rhombohedral B₂NSb (space group R3m, rhombohedral) by DFT (r2SCAN) → volume of the unit cell (hexagonal axes) 292.4 Å³, number of atoms in the cell 24